r2SCAN+D4 run on GeSiTe₃ (P-31m) finished: bulk elastic modulus = 28 GPa
r2SCAN run on Mo₂Fe₃Si (P4₃32) finished: bulk elastic modulus = 224 GPa
r2SCAN run on MgCu (Pm-3m) finished: bulk elastic modulus = 77 GPa
r2SCAN run on BaNi₂In (R-3m) finished: bulk elastic modulus = 60 GPa
r2SCAN+U run on CsFeO₂ (P2₁/c) finished: bulk elastic modulus = 41 GPa
r2SCAN run on Ba₂MgZn₃Ga₄ (P-4m2) finished: bulk elastic modulus = 49 GPa
r2SCAN+U run on FeSb₃(PO₄)₆ (R3) finished: bulk elastic modulus = 68 GPa
HSE06 run on Rh₂AgGa₃ (P4/mmm) (remark: doubtful: it relaxed to a cell whose proportions differ from the given one's by over 8%) finished: bulk elastic modulus = 126 GPa
r2SCAN+rVV10 run on Sn₄Se₅S (C2/m) finished: bulk elastic modulus = 36 GPa
r2SCAN+U run on garnet-type Na₃Li₃Fe₂F₁₂ finished: bulk elastic modulus = 48 GPa
r2SCAN run on Ca₃Mn₂Cu₂Sb₄ (P-3m1) finished: bulk elastic modulus = 53 GPa
r2SCAN run on RbUO₃Cl (P2₁/m) finished: bulk elastic modulus = 26 GPa
r2SCAN run on GaAlO₂ (R-3m) finished: bulk elastic modulus = 177 GPa
PBEsol run on Mo₄IrCoSi₂ (P-4m2) finished: bulk elastic modulus = 262 GPa
r2SCAN run on In₅Se (C2/m) finished: bulk elastic modulus = 33 GPa
PBEsol run on Ti₃MoIn₂ (P4/mmm) finished: bulk elastic modulus = 126 GPa
r2SCAN run on K₂ScRuO₆ (Fm-3m) finished: bulk elastic modulus = 145 GPa
r2SCAN run on Hf₄CoZn₃ (P4/mmm) finished: bulk elastic modulus = 129 GPa
r2SCAN run on Ni3Pb2S2 (R-3m) finished: bulk elastic modulus = 69 GPa
r2SCAN run on Sc₂IrAl₃ (P6₃/mmc) finished: bulk elastic modulus = 130 GPa
r2SCAN+rVV10 run on Ge₈Se₇S (P-1) finished: bulk elastic modulus = 29 GPa
AFQMC run on CaBrF (F-43m) finished: bulk elastic modulus = 47 GPa
r2SCAN run on LaMgAu₄Al₂ (R-3m) finished: bulk elastic modulus = 99 GPa
r2SCAN run on MgRh₂Zn₂ (P4/mbm) finished: bulk elastic modulus = 146 GPa